Compound; Space group; Method; Hole mass (in the ab plane) [m_e]
Eu₂Rb₂SbAs; P4mm; r²SCAN+rVV10; 41